BaMnS3 (space group P63/mmc) / DFT (PBE) / total spin moment: 0.00 μB per formula unit
Mg2TiAl (space group F222) / PBEsol+SOC (remark: another spin order may be lower) / magnetic moment: 0.76 μB per formula unit
HfCuSi2 (space group P4/nmm) / DFT (r2SCAN) / magnetic moment: 0.00 μB/formula unit
Ca2Fe4B4ON (space group Cmmm) / BEEF-vdW (remark: another spin order may be lower) / total spin moment: 4.92 μB per formula unit